Ge2Sn2STe3 (space group P4/mmm); DFT-r2SCAN; crystal density: 5.966 g/cm3; mean NN distance: 2.953 Å; lattice constant a: 4.272 Å; c: 12.16 Å; mean distance between the germanium site and the 6 closest atoms: 3.031 Å
Be4Ti2O7 (space group Cmc21); DFT-r2SCAN; crystal density: 3.60 g/cm3; energy relative to competing phases: 175 meV atom⁻¹; atomization energy per atom: 6.29 eV/atom
hexagonal dysprosium oxide; DFT-r2SCAN; crystal density: 9.21 g/cm3; energy relative to competing phases: 44 meV atom⁻¹ [experiment: Dy2O3 (Ia-3): density 8.16 g/cm³]
Ti2IrO6 (space group Pmma); DFT-r2SCAN; crystal density: 6.74 g/cm3; energy relative to competing phases: 31 meV atom⁻¹; atomization energy per atom: 6.23 eV/atom; DOS(E_F): 0.18 per eV per atom
Bi2GaSnTe6 (space group R-3m); r2SCAN+rVV10; crystal density: 7.32 g/cm3; energy relative to competing phases: 112 meV atom⁻¹; atomization energy per atom: 2.84 eV/atom; DOS(E_F): 0.59 per eV per atom
Ti2VMo2 (space group I4/mmm); DFT-r2SCAN; crystal density: 7.20 g/cm3; energy relative to competing phases: 74 meV atom⁻¹; atomization energy per atom: 5.08 eV/atom; DOS(E_F): 1.14 per eV per atom
FeRh4Al5 (space group P4/mmm); DFT-r2SCAN; crystal density: 7.79 g/cm3; energy relative to competing phases: 10 meV atom⁻¹; atomization energy per atom: 5.41 eV/atom; DOS(E_F): 0.23 per eV per atom
CrCo4Ga3 (space group P4/mmm); DFT-r2SCAN; crystal density: 8.89 g/cm3
amorphous Al0.58Si0.42O1.16N0.366; a learned potential; density (d): 2.782 g/cm3; number of atoms per unit volume: 82.764 atoms/nm³; mean cation co-ordination number: 4.182
Li2MgB4 (space group R-3m); DFT-r2SCAN; crystal density: 1.75 g/cm3; energy relative to competing phases: 50 meV atom⁻¹; DOS(E_F): 0.20 per eV per atom
amorphous Ge38Sb14Te32.2S15.8; a learned potential; density (d): 5.073 g/cm3; number of atoms per unit volume: 33.662 atoms/nm³; mean number of nearest neighbours per atom: 3.044
Sr3Cr2NbO9 (space group P-3m1); r2SCAN+U; crystal density: 5.63 g/cm3
AgZn2AlS4 (space group I-42m); DFT-r2SCAN; crystal density: 4.02 g/cm3; energy relative to competing phases: 13 meV atom⁻¹; atomization energy per atom: 3.58 eV/atom
YHfAu6 (space group P4mm); DFT-r2SCAN; crystal density: 15.72 g/cm3; atomization energy per atom: 4.44 eV/atom; DOS(E_F): 0.321 per eV per atom
Hf3O2S4 (space group C2/m); r2SCAN+rVV10; crystal density: 6.78 g/cm3; energy relative to competing phases: 73 meV atom⁻¹; atomization energy per atom: 6.66 eV/atom
Pa4Tc7Ge6 (space group Im-3m); DFT-PBEsol; crystal density: 11.79 g/cm3; DOS(E_F): 0.61 per eV per atom